Q: What does rSCAN give for Al5As4Sb (space group I-4m2) (+1% uniaxial strain along [001])?
A: The calculated lowest direct bandgap is 1.515 eV.

Q: What does r2SCAN give for intermetallic Ta6CrRu (space group I4/mmm)?
A: The DOS at the Fermi level (SOC included) is 0.59 per eV per atom and the cohesive energy Ec including the spin-orbit interaction is 6.98 eV/atom.

Task: estimate the r2SCAN result for intermetallic V2Mo6Cr (space group P-3m1) (remark: metallic, and in good metals electrons carry most of the heat).
Answer: bulk-to-shear modulus ratio 2.37, speed of sound (longitudinal) 6.58 km/s, transverse elastic wave velocity vt 3.42 km/s, average sound velocity 3.83 km/s, Debye temperature 466 K and minimal lattice thermal conductivity (k_min) 1.2 W/m-K

Task: estimate the HSE06 result for Zn2Ga2Te3 (zinc gallium telluride) (space group I4_1/amd).
Answer: calculated minimum direct band gap 0.52 eV and bandgap calculated with spin–orbit coupling (SOC) 0.47 eV

Q: What does r2SCAN give for intermetallic SrRuGa3 (space group C2/m)?
A: The product of resistivity and electron mean free path along the least favourable axis is 416 ×10⁻¹⁶ Ω m².

Q: What does r2SCAN give for Nb2Ni3Ru3 (space group Pmmm)?
A: The λ_dip (reflectance) is 410 nm and the reflectivity at the dip wavelength is 61 %.

Q: What does r2SCAN give for intermetallic La3Au4Al2 (space group C2/m)?
A: The La 5d projected DOS at the Fermi level (states/eV per La atom) is 0.91, the La 4f projected DOS at the Fermi level (states/eV per La atom) is 0.14, the Au 5d projected DOS at the Fermi level (states/eV per Au atom) is 0.077 and the Al 3p projected DOS at the Fermi level (states/eV per Al atom) is 0.83.

Task: estimate the r2SCAN result for SbO(AsO4) (space group C2/c).
Answer: vibrational free energy at 50 K 79 meV/atom, vibrational free energy at 100 K 77 meV/atom, vibrational free energy at 200 K 69 meV/atom, vibrational free energy at 298 K 54 meV/atom, vibrational free energy at 600 K -25 meV/atom and vibrational free energy at 1000 K -183 meV/atom